Simulation summary

formula	symmetry	case	method	result
ScIn2AlN4	R3m	-1% biaxial strain in the (0001) plane	DFT (PBEsol)	strain normal to the (0001) plane 0.484 %
TaIr<sub>7</sub>	Fm-3m	-	DFT-LDA	density of states within about 0.4 eV of the Fermi level 0.759 states/eV per atom
Sc<sub>3</sub>CuIn<sub>2</sub>Al<sub>3</sub>	P-62m	-	r2SCAN meta-GGA	phonon-limited resistivity at 300 K 36.8 μΩ cm
TaPd<sub>9</sub>Ga<sub>2</sub>	P4/mmm	-	r2SCAN meta-GGA	bulk modulus 185 GPa
Ba<sub>2</sub>Pd<sub>3</sub>PtSb<sub>4</sub>	P-4m2	-	r2SCAN meta-GGA	states at the Fermi level 0.51 per eV per atom
TiW<sub>3</sub>	Fm-3m	(110) surface, top layer TiW<sub>3</sub>, then TiW<sub>3</sub>	r2SCAN meta-GGA	work function 4.79 eV
AgSbTeO6	Imma	-	r2SCAN meta-GGA	shear modulus 84 GPa; Young's modulus 208 GPa
Ba<sub>4</sub>Ru<sub>3</sub>O<sub>10</sub>	Cmce	(010) surface, top layer O, then Ba and RuO, from the bulk band edges	HSE06 hybrid DFT	surface ionization energy 3.24 eV
GeTe<sub>3</sub>	Pmm2	-	r2SCAN+rVV10	unscreened plasma energy of free electrons 7.63 eV; least unscreened plasma energy over polarisations 6.97 eV; lowest plasmon 5.92 eV; plasmonic quality −ε1/ε2 at 633 nm 0.44; sunlight absorbed by an opaque piece 25 %; daylight through a 10 nm film 16 %
orthorhombic Ta<sub>3</sub>N<sub>5</sub>(001) with a trigonal Pr<sub>2</sub>O<sub>2</sub>S(0001) overlayer	-	-	r2SCAN+rVV10	work of separation 1.64 J/m²; shortest distance across 2.03 Å; interface dipole -0.193 eV
Bi<sub>2</sub>CdO<sub>2</sub>Se<sub>2</sub>	P4<sub>2</sub>/nmc	-	r2SCAN shifted to the HSE06 gap	calculated onset above band gap 0.38 eV; onset of direct absorption at 10 per μm 2.86 eV; direct absorption at 589 nm 0.57 per μm; efficiency of an ideal solar cell 0.5 μm thick by direct absorption 15.4 %
Sr<sub>2</sub>GaTiO<sub>6</sub>	Fm-3m	-	r2SCAN meta-GGA	formation energy -2.83 eV/atom
Ti<sub>3</sub>N<sub>4</sub>	C2/m	-	TASK	mean electron effective mass 0.65 m_e
Ca2YMgSe4	P2/m	-	r2SCAN meta-GGA	absorption of a small sphere in water (400 to 700 nm) 2.9 μm²/μm³; absorption of a small sphere in water (700 to 1350 nm) 21 μm²/μm³
Ti<sub>5</sub>InBi<sub>2</sub>	C2/c	neutral vacancy on the bismuth sublattice (V<sub>Bi</sub>), supercell of 32 atoms	r2SCAN+SOC	density of states within about 0.4 eV of the Fermi level 0.981 states/eV per atom
TaNi<sub>2</sub>Zn	P4/mmm	-	r2SCAN meta-GGA	field gradient Vzz (Ta) -4.07 ×10²¹ V/m²; field gradient's asymmetry (Ta) 0.00; quadrupole coupling size (Ta) 312 MHz; highest NQR line (Ta) 66.9 MHz; field gradient Vzz (Ni) -1.05 ×10²¹ V/m²; field gradient's asymmetry (Ni) 0.00